Task: estimate the r²SCAN result for tetragonal Nd2OsO5 (space group #87).
Answer: absolute local spin moment on Os with SOC included and 4f moments omitted 0.52 Bohr magnetons